HSE06 predicts that antisite Ba on the La sublattice (BaLa) in Ba2LaAg5S6 [C2/m] has an acceptor ionization energy (0/-1) of 0.06 eV and a (0/-1) CTL below the CBM of 2.19 eV.
r²SCAN predicts that CaIn4 [C2/m] has a lightness (L*) of 86, an a* value of 0.00, a yellowness (b*) of -2 and a metric chroma C*ab of 2.
r²SCAN predicts that orthorhombic Nd2TiO5 has an ion-clamped dielectric constant of 4.21, an ionic dielectric constant of 12.8, a refr. index of 2.05, an optical anisotropy Δn of 0.040, an optical reflectivity at photon energies below Eg of 0.119 and an electronic polarizability αe of 14.6 Å³ per formula unit.
r²SCAN predicts that Sc3AgGa5 [P-62m] has an interband ε2 at 0.5 eV of 23, an interband ε2 at 0.75 eV of 26, an interband ε2 at 1 eV of 24, an interband ε2 at 1.25 eV of 23, an interband ε2 at 1.5 eV of 28 and an interband ε2 at 2 eV of 29.